Simulation summary

PET-OMAD-S (machine-learned potential) gives the Rh-Sn compound RhSn (P6_3/mmc) a cell volume V (Z = 2) of 74.77 Å³.
r2SCAN predicts that magnetoplumbite-type PbGa12O19 has a cell volume V (Z = 2) of 665.0 Å³.
BEEF-vdW gives CsCeCdSe3 (Cmcm) a cell volume V of 852.7 Å³ and a number of atoms in the cell of 24.
r2SCAN gives lead sulfide (PbS2) (P4_2/mnm) a cell volume V of 159.9 Å³ and a number of atoms in the cell of 6.